{"compound": "ScSbS3", "space_group": "P2_1/m", "method": "HSE06 hybrid DFT", "electronic part of the relative permittivity (εel)": 7.56, "index of refraction": 2.75, "optical birefringence": 0.654, "optical reflectivity at photon energies below Eg": 0.218, "electronic polarizability [Å³ per formula unit]": 19.0}
{"compound": "Pb3Zr2TiO9", "space_group": "P3m1", "method": "r2SCAN meta-GGA", "electronic part of the relative permittivity (εel)": 5.87, "ionic dielectric constant": 95.3, "index of refraction": 2.42, "optical birefringence": 0.084, "optical reflectivity at photon energies below Eg": 0.173, "electronic polarizability [Å³ per formula unit]": 30.9}
{"compound": "Ag3IrF7", "space_group": "Cm", "method": "PBEsol+U", "electronic part of the relative permittivity (εel)": 5.28, "ionic dielectric constant": 4.66, "index of refraction": 2.30, "optical birefringence": 0.314, "optical reflectivity at photon energies below Eg": 0.155, "electronic polarizability [Å³ per formula unit]": 22.3}
{"compound": "BeSiSb2", "space_group": "I-42d", "method": "HSE06 hybrid DFT", "electronic part of the relative permittivity (εel)": 11.5, "index of refraction": 3.39, "optical birefringence": 0.011, "optical reflectivity at photon energies below Eg": 0.296, "electronic polarizability [Å³ per formula unit]": 18.0}